Computed values

MACE-MPA-0 (machine-learned potential) run on ZrPt6Al (P4/mmm) (remark: without LO-TO splitting) finished: top zone-centre optical mode = 241 cm-1
rVV10 run on GeSe (Pmn21) finished: lowest Γ-point phonon frequency excluding acoustic modes (imaginary reported as negative) = 46.54 cm-1
r²SCAN run on tetragonal Ca5Ag2Au (No. 140) finished: Fermi-level density of states g(EF) in the presence of SOC = 0.64 per eV per atom
r2SCAN+rVV10 run on Na(100) on Pt2Si(112), lattice match 4 finished: work of separation (WoS) = 1.98 J/m², minimum interfacial distance = 2.93 angstrom, work function of Na minus that of Pt2Si = -2.65 eV
r²SCAN run on rhombohedral Y3Rh8In (No. 160) finished: per-atom electron population of the occupied Y(4d) states = 2.0, occupied Y 4d band center relative to the Fermi level = -2.52 eV, per-atom electron population of the occupied Rh(4d) states = 8.3, occupied Rh 4d band center relative to the Fermi level = -2.52 eV, per-atom electron population of the occupied In(5s) states = 1.1, occupied In 5s band center relative to the Fermi level = -6.28 eV
r²SCAN run on YScPt4Ga2 (P-6m2) finished: width of the hyperbolic frequency range = 0.00 eV, average interband dielectric loss factor ε″ over the 800–2500 nm band = 34
r²SCAN run on orthorhombic TiRhP (No. 62) finished: avg. Bader charge (Ti) = 1.49 e, avg. Bader charge (Rh) = -0.58 e, avg. Bader charge (P) = -0.91 e
GGA-PBEsol run on LiPdH2 (P4/mmm) finished: ρ = 6.26 g/cc, formation energy ΔEcp relative to the most competing phases = 40 meV per atom, N(EF) = 0.19 per eV per atom
HSE06 + SOC run on AlP0.0625As0.9375–Al0.375In0.625P heterointerface grown on GaAs(110) finished: conduction-band edge of Al0.375In0.625P above that of AlP0.0625As0.9375 = 0.074 eV, valence-band edge of AlP0.0625As0.9375 above that of Al0.375In0.625P = 0.018 eV, computed Eg(AlAs0.9375P0.0625) = 1.986 eV, computed Eg(In0.625Al0.375P) = 2.078 eV
r2SCAN+rVV10 run on CsLaHgCl6 (P-31c) finished: mean Cs Bader volume = 39.9 Å³, mean La Bader volume = 21.0 Å³, mean Hg Bader volume = 19.9 Å³, mean Cl Bader volume = 35.4 Å³
r2SCAN+U run on CrVO4-type iron vanadate, (011) surface, terminated by 3 O, with O beneath, from the bulk band edges finished: surface electron affinity = 5.90 eV
r²SCAN run on tetragonal Sr2Zn7In (No. 115) finished: ΔHf = -0.27 eV atom⁻¹
r2SCAN with HSE06 band edges run on monoclinic Sc2Se2S (No. 12), native Se interstitial finished: (2+/+) thermodynamic transition level above the valence band edge = 0.08 eV, (2+/+) thermodynamic transition level below the conduction band edge = 1.45 eV, (+/0) thermodynamic transition level above the valence band edge = 0.12 eV, (+/0) thermodynamic transition level below the conduction band edge = 1.41 eV
HSE06 + SOC run on Ga0.875Al0.125P–GaP heterointerface grown on GaP(001) finished: conduction-band edge of GaP above that of Ga0.875Al0.125P = 0.061 eV, valence-band edge of Ga0.875Al0.125P above that of GaP = -0.073 eV, computed Eg(Al0.125Ga0.875P) = 2.230 eV, computed Eg(GaP) = 2.218 eV
r2SCAN+rVV10 run on trigonal cesium nonachlorodibismuthate (No. 164) finished: per-atom electron population of the occupied Cs(5p) states = 6.0, mean energy of the filled cesium 5p states measured from the valence band edge = -6.87 eV, per-atom electron population of the occupied Bi(6s) states = 1.9, mean energy of the filled bismuth 6s states measured from the valence band edge = -9.10 eV, per-atom electron population of the occupied Bi(6p) states = 1.9, per-atom electron population of the occupied Cl(3p) states = 5.5
rVV10 run on Sr2SeBr2 (R-3m) finished: average volume per atom = 34.2 A^3/atom